Simulation summary

At the r2SCAN+rVV10 level, Ho3Rh2In4 (space group P-6) (remark: 4f moments left out) shows a magnetization M of 0.0 μB per atom.

At the r²SCAN level, Cu2ZnSiSe3S (space group P1) shows a magnetization M of 0.0 μB per atom.

At the r2SCAN+rVV10 level, K2SrNpBr8 (space group P2/m) shows a magnetization M of 0.2 μB per atom.

According to r2SCAN+U, K3Pu2O5F2 (space group P-1) has a magnetization M of 0.0 μB per atom.

According to LDA, ScPt2Ni (space group P4/mmm) has a magnetization M of 0.0 μB per atom.

According to r²SCAN, EuGa (space group C2/m) has a magnetization M of 0.0 μB per atom.

At the r2SCAN+rVV10 level, C3H10CuO8 (space group P-1) shows a magnetization M of 0.0 μB per atom.

According to r²SCAN, Hf4NbPtBi2 (space group I4/mcm) (remark: the magnetic order is undecided) has a magnetization M of 0.1 μB per atom.

At the r²SCAN level, RbIrNbO6 (space group P2) (remark: the magnetic order is undecided) shows a magnetization M of 0.2 μB per atom.

At the HSE06 level, Gd3NbO7 (space group C2221) (at 10 GPa) shows a magnetization M of 1.9 μB per atom.

According to r²SCAN, CrCdO6I (space group P-31c) (antiferromagnetic order between adjacent (0001) planes) has a magnetization M of 0.0 μB per atom.

According to r2SCAN+U+rVV10, FeNbO2F4 (space group P1) has a magnetization M of 0.0 μB per atom.

At the r²SCAN level, Ca2HfZrO6 (space group P21/c) shows a magnetization M of 0.0 μB per atom.

At the r²SCAN level, Na2UHfSe4 (space group P2/m) shows a magnetization M of 0.0 μB per atom.

According to r²SCAN, CoPd4Pt5 (space group P4/mmm) has a magnetization M of 0.5 μB per atom.

According to LDA, NiPt2Cu4 (space group R3m) has a magnetization M of 0.1 μB per atom.